SmPtGe (#62)
functional: r²SCAN
mean Bader charge (Sm): 1.64 e
mean Bader charge (Pt): -1.41 e
mean Bader charge (Ge): -0.23 e

MgNi2Cu3 (#191)
functional: r²SCAN
mean Bader charge (Mg): 1.61 e
mean Bader charge (Ni): -0.50 e
mean Bader charge (Cu): -0.20 e

LiVPt6 (#123)
functional: r²SCAN
mean Bader charge (Li): 0.87 e
mean Bader charge (V): 1.46 e
mean Bader charge (Pt): -0.39 e

RbNi(CN)2Cl (I4/mmm)
functional: r²SCAN
mean Bader charge (Rb): 0.91 e
mean Bader charge (Ni): 1.07 e
mean Bader charge (C): 0.85 e
mean Bader charge (N): -1.47 e
mean Bader charge (Cl): -0.74 e

NbVIr2Ge2 (#6)
functional: r²SCAN
mean Bader charge (Nb): 1.49 e
mean Bader charge (V): 1.30 e
mean Bader charge (Ir): -1.50 e
mean Bader charge (Ge): 0.11 e

YbAl2Se4 (#66)
functional: r²SCAN
mean Bader charge (Yb): 1.54 e
mean Bader charge (Al): 2.23 e
mean Bader charge (Se): -1.50 e

MoF3 (R-3c)
functional: r2SCAN+U
mean Bader charge (Mo): 2.22 e
mean Bader charge (F): -0.74 e

C4H15N9O12 (#2)
functional: r2SCAN+rVV10
mean Bader charge (C): 0.75 e
mean Bader charge (H): 0.49 e
mean Bader charge (O): -0.63 e
mean Bader charge (N): -0.31 e

Cs3SrPu2Cl9 (P-3m1)
functional: r2SCAN+U
mean Bader charge (Cs): 0.90 e
mean Bader charge (Sr): 1.61 e
mean Bader charge (Pu): 1.57 e
mean Bader charge (Cl): -0.83 e

ScTaNi4Al2 (#123)
functional: r²SCAN
mean Bader charge (Sc): 1.53 e
mean Bader charge (Ta): 1.18 e
mean Bader charge (Ni): -1.35 e
mean Bader charge (Al): 1.35 e

fluorosulfuryl azide (#9)
functional: r2SCAN+rVV10
mean Bader charge (N): -0.14 e
mean Bader charge (S): 3.83 e
mean Bader charge (O): -1.34 e
mean Bader charge (F): -0.71 e

Y5Ir2Ge (I4/mcm)
functional: r²SCAN
mean Bader charge (Y): 1.47 e
mean Bader charge (Ir): -2.48 e
mean Bader charge (Ge): -2.31 e

Rh2ZnSn4 (#166)
functional: r²SCAN
mean Bader charge (Rh): -0.97 e
mean Bader charge (Zn): 0.18 e
mean Bader charge (Sn): 0.44 e

Rb2CePd3S6 (Fmmm)
functional: r2SCAN+rVV10
mean Bader charge (Rb): 0.84 e
mean Bader charge (Ce): 1.90 e
mean Bader charge (Pd): 0.28 e
mean Bader charge (S): -0.74 e

Ta4CoC2 (Cmcm)
functional: r²SCAN
mean Bader charge (Ta): 1.38 e
mean Bader charge (Co): -1.42 e
mean Bader charge (C): -2.05 e

TiTaB3 (Cmcm)
functional: r²SCAN
mean Bader charge (Ti): 1.54 e
mean Bader charge (Ta): 1.12 e
mean Bader charge (B): -0.89 e

Chevrel-phase SrMo6S8
functional: r²SCAN
mean Bader charge (Sr): 1.59 e
mean Bader charge (Mo): 1.03 e
mean Bader charge (S): -0.97 e

ScZrTa2C4 (#139)
functional: r²SCAN
mean Bader charge (Sc): 1.71 e
mean Bader charge (Zr): 2.01 e
mean Bader charge (Ta): 2.03 e
mean Bader charge (C): -1.95 e

Ag2Au5Al2 (#12)
functional: r²SCAN
mean Bader charge (Ag): 0.13 e
mean Bader charge (Au): -0.80 e
mean Bader charge (Al): 1.86 e

Sc3Ni4Si4 (Immm)
functional: r²SCAN
mean Bader charge (Sc): 1.61 e
mean Bader charge (Ni): -0.79 e
mean Bader charge (Si): -0.41 e

Fr2NaAcBr6 (#225)
functional: r2SCAN+rVV10
mean Bader charge (Fr): 0.88 e
mean Bader charge (Na): 0.87 e
mean Bader charge (Ac): 2.14 e
mean Bader charge (Br): -0.80 e

YIn2GaI6 (#146)
functional: r2SCAN+rVV10
mean Bader charge (Y): 1.96 e
mean Bader charge (In): 0.67 e
mean Bader charge (Ga): 0.59 e
mean Bader charge (I): -0.65 e

InZrSeS (#160)
functional: r²SCAN
mean Bader charge (In): 0.43 e
mean Bader charge (Zr): 1.96 e
mean Bader charge (Se): -1.12 e
mean Bader charge (S): -1.26 e

Sc4Pt2CuAu (#166)
functional: r²SCAN
mean Bader charge (Sc): 1.64 e
mean Bader charge (Pt): -2.06 e
mean Bader charge (Cu): -0.91 e
mean Bader charge (Au): -1.54 e